Computed values

MS-PBEl predicts that Ba1 Li2 P1 Sb1 [I4mm, no. 107] has a unit cell volume of 237.9 Å³, a number of formula units Z of 2 and a volume per atom of 23.79 Å³.
r2SCAN+rVV10 gives Au2 Th1 [P6/mmm, no. 191] a unit cell volume (Z = 1) of 67.05 Å³.
PET-OMAD-S (machine-learned potential) predicts that O2 Sn1 [P6422, no. 181] has a unit cell volume of 202.6 Å³ and a number of formula units Z of 3.
HSE06+D3(BJ) predicts that S1 Te1 [C2, no. 5] has a unit cell volume (12 atoms) of 323.5 Å³.
GGA-PBEsol predicts that Al1 Ti5 [Cmmm, no. 65] has a unit cell volume of 196.1 Å³, a number of atoms in the cell of 12 and a volume per atom of 16.34 Å³.
MACE-MPA-0 (machine-learned potential) gives Mn5Pt2PdNi2 [P4/mmm] a unit cell volume (10 atoms) of 141.0 Å³ and a volume per atom of 14.10 Å³.
GGA-PBE gives Ir4 Pt2 Sc1 Ta1 [P4/mmm, no. 123] a unit cell volume (8 atoms) of 123.2 Å³ and a volume per atom of 15.40 Å³.
SevenNet-0 (machine-learned potential) gives Ge1 Ta1 Ti1 [I4/mmm, no. 139] a unit cell volume (Z = 4) of 206.4 Å³.